Computed values

TiFeIrGa (F$\bar{4}$3m) | r²SCAN+rVV10 | unit cell volume 210.4 Å³ | number of atoms in the cell 16 | volume per atom 13.15 Å³
V$_{4}$Pt (R$\bar{3}$m) | PET-MAD-S 1.6 (machine-learned potential) | unit cell volume (hexagonal axes) 202.6 Å³ | number of atoms in the cell 15
LiTaRuSi (F-43m) | r²SCAN+SOC | unit cell volume (Z = 4) 216.8 Å³
Fe$_{3}$Pt (Fm$\bar{3}$m) | r²SCAN | unit cell volume 207.8 Å³ | number of formula units Z 4
PaTe (Pm$\bar{3}$m) | r²SCAN+rVV10 | unit cell volume 53.22 Å³ | number of formula units Z 1 | volume per atom 26.61 Å³
defect chalcopyrite cadmium indium telluride | LDA | unit cell volume 467.0 Å³ | number of atoms in the cell 14
AgPAsN (I2$_{1}$2$_{1}$2$_{1}$) | PBEsol | unit cell volume (16 atoms) 261.0 Å³
Pb$_{4}$MnTe$_{5}$ (P$\bar{3}$m1) | r²SCAN | unit cell volume (20 atoms) 657.4 Å³ | volume per atom 32.87 Å³
Ca$_{3}$Y$_{4}$S$_{8}$ (C2/m) | r²SCAN | unit cell volume 696.9 Å³ | number of atoms in the cell 30 | volume per atom 23.23 Å³
Al5InP3As3 (Cm) | PBEsol | unit cell volume 537.6 Å³ | number of atoms in the cell 24 | volume per atom 22.40 Å³
CsPdF$_{5}$ (P$\bar{1}$) | r²SCAN+rVV10 | unit cell volume 233.8 Å³ | number of formula units Z 2
CoWSb$_{2}$ (P6$_{3}$/mmc) | PBEsol | unit cell volume 143.8 Å³ | number of atoms in the cell 8
Ba2Zn3As2O2 (I4/mmm) | SevenNet-0 (machine-learned potential) | unit cell volume (Z = 2) 361.6 Å³
wurtzite CdS (P63mc) | Stillinger-Weber (force field) | unit cell volume 99.33 Å³ | number of formula units Z 2
Mg$_{2}$TiCu (I4/mmm) | r²SCAN+SOC | unit cell volume (Z = 4) 279.8 Å³
BaNi$_{3}$Ga$_{2}$ (P6/mmm) | r²SCAN | unit cell volume 99.00 Å³ | number of formula units Z 1